Simulation summary

Formula; Symmetry; Functional; Result
Sc3SbSe2; C2/c; r2SCAN; "electrons per atom (filled shells, Sc 3d) 1.9; band centre from the Fermi level (filled shells, Sc 3d) -3.10 eV; electrons per atom (filled shells, Sb 5s) 1.6; band centre from the Fermi level (filled shells, Sb 5s) -10.28 eV; electrons per atom (filled shells, Sb 5p) 4.1; band centre from the Fermi level (filled shells, Sb 5p) -3.19 eV"
SnIn3Tl3Br8; R-3m; r2SCAN+rVV10; "electrons per atom (filled shells, Sn 5s) 2.0; band centre from the valence band top (filled shells, Sn 5s) -5.45 eV; electrons per atom (filled shells, Sn 5p) 1.4; electrons per atom (filled shells, Br 4p) 5.4; band centre from the valence band top (filled shells, Br 4p) -2.74 eV"
TiLaB4; P6/mmm; r2SCAN; "electrons per atom (filled shells, La 5d) 2.2; band centre from the Fermi level (filled shells, La 5d) -2.71 eV; electrons per atom (filled shells, La 4f) 0.3; band centre from the Fermi level (filled shells, La 4f) -1.43 eV; electrons per atom (filled shells, Ti 3d) 2.7; band centre from the Fermi level (filled shells, Ti 3d) -2.88 eV"
SrRa3S4; Cmmm; r2SCAN+rVV10; "electrons per atom (filled shells, S 3p) 5.5; band centre from the valence band top (filled shells, S 3p) -0.82 eV"
NiAg2K3Br9; P21/m; r2SCAN+U+rVV10; "electrons per atom (filled shells, K 3p) 6.0; band centre from the Fermi level (filled shells, K 3p) -12.75 eV; electrons per atom (filled shells, Ag 4d) 9.6; band centre from the Fermi level (filled shells, Ag 4d) -3.67 eV; electrons per atom (filled shells, Ni 3d) 8.3; band centre from the Fermi level (filled shells, Ni 3d) -3.79 eV"
FeCrO2F2; Pmm2; r2SCAN+U+rVV10; "electrons per atom (filled shells, Fe 3d) 5.6; band centre from the valence band top (filled shells, Fe 3d) -6.26 eV; electrons per atom (filled shells, Cr 3d) 4.0; band centre from the valence band top (filled shells, Cr 3d) -2.12 eV; electrons per atom (filled shells, O 2p) 5.1; band centre from the valence band top (filled shells, O 2p) -3.33 eV"
V4OF11; C2; r2SCAN+U; "electrons per atom (filled shells, V 3d) 2.9; band centre from the valence band top (filled shells, V 3d) -3.03 eV; electrons per atom (filled shells, O 2p) 4.6; band centre from the valence band top (filled shells, O 2p) -4.20 eV; electrons per atom (filled shells, F 2p) 5.6; band centre from the valence band top (filled shells, F 2p) -5.19 eV"
FeBaP2O7; P21/c; r2SCAN+U; "electrons per atom (filled shells, Ba 5p) 5.9; band centre from the valence band top (filled shells, Ba 5p) -11.44 eV; electrons per atom (filled shells, Fe 3d) 6.2; band centre from the valence band top (filled shells, Fe 3d) -3.26 eV; electrons per atom (filled shells, P 3p) 1.1; band centre from the valence band top (filled shells, P 3p) -6.68 eV"